r2SCAN meta-GGA run on MoFeP (space group P21/m) finished: energy above hull = 41 meV/atom, states at Fermi level = 0.53 per eV per atom, unenhanced Sommerfeld coefficient = 3.78 mJ/(mol K²), density = 8.38 g/cm³
r2SCAN meta-GGA run on ScAu2Zn (space group P4/mmm) finished: energy above hull = 77 meV/atom, cohesive energy = 3.68 eV/atom, states at Fermi level = 0.40 per eV per atom, unenhanced Sommerfeld coefficient = 3.76 mJ/(mol K²), density = 12 g/cm³, formation energy with spin-orbit coupling = -0.610 eV/atom
r2SCAN meta-GGA run on Y4Mg3Cu2 (space group C2/m) finished: energy above hull = 82 meV/atom, cohesive energy = 3.36 eV/atom, states at Fermi level = 0.67 per eV per atom, unenhanced Sommerfeld coefficient = 14.22 mJ/(mol K²), density = 4.21 g/cm³
r2SCAN meta-GGA run on Ag3Sn-based alloy with site fractions of 5/18 Pt on the Ag sublattice and 1/6 Ga on the Sn sublattice (remark: it fails the test of stability) finished: volume change on forming from the elements = -6.02 %, heat of formation = -0.158 eV/atom, energy above competing phases = 0.13 eV/atom